* IrO2(100) grown on AlInP2(100) [zincblende (110)], coincidence cell 2: r2SCAN+rVV10 d_min (film–substrate) 1.73 Å, interfacial dipole shift 0.925 eV
* Ni3Se2(10-11) grown on NbAs(001): r2SCAN+rVV10 d_min (film–substrate) 2.42 Å
* YSF(0001) grown on PtS(100): r2SCAN+rVV10 d_min (film–substrate) 2.06 Å
* ZrAl3(001) grown on cubic ZnS(110): r2SCAN+rVV10 d_min (film–substrate) 2.53 Å, interfacial dipole shift -0.34 eV
* TaN(11-20) (P-62m) grown on LiNbO3(11-20): r2SCAN+rVV10 d_min (film–substrate) 1.99 Å
* tetragonal BaTiO3(100) grown on Au2O3(110): r2SCAN+rVV10 d_min (film–substrate) 2.04 Å, interfacial dipole shift -4.92 eV
* Sn(100) grown on AgGaSe2(101): r2SCAN+rVV10 d_min (film–substrate) 2.75 Å, interfacial dipole shift -0.74 eV
* HfIr3(100) grown on CdZnTe2(001) [zincblende (100)]: r2SCAN+rVV10 d_min (film–substrate) 2.49 Å, interfacial dipole shift 0.43 eV
* Al(111) grown on CaF2(111), coincidence cell 2: r2SCAN+rVV10 d_min (film–substrate) 1.93 Å, interfacial dipole shift 1.26 eV
* trigonal SiO2(10-10) grown on hexagonal GaN(10-10): r2SCAN+rVV10 d_min (film–substrate) 1.78 Å
* ErMg(111) grown on AcBr3(10-10): r2SCAN+rVV10 d_min (film–substrate) 2.83 Å, interfacial dipole shift -0.34 eV
* Cu(100) grown on CdP2(100): r2SCAN+rVV10 d_min (film–substrate) 2.24 Å, interfacial dipole shift 0.637 eV
* Tc(10-10) grown on ZnTe(110): r2SCAN+rVV10 d_min (film–substrate) 2.54 Å, interfacial dipole shift 0.36 eV
* CoSi2(111) grown on SnSe(100) (Pnma): r2SCAN+rVV10 d_min (film–substrate) 2.63 Å, interfacial dipole shift 0.82 eV
* In(001) grown on cubic GeTe(100): r2SCAN+rVV10 d_min (film–substrate) 2.87 Å, interfacial dipole shift -0.191 eV
* MgGeP2(001) grown on ZnSe(100): r2SCAN+rVV10 closest approach of atoms across the junction 2.31 Å